Calculated properties

| Formula | Space group | Functional | Mean distance from Sr to its 14 nearest neighbours [Å] | Mean distance from Ca to its 14 nearest neighbours [Å] |
|---|---|---|---|---|
| SrCaY2Au4Zn4 | C2/m | PBEsol | 3.389 | 3.365 |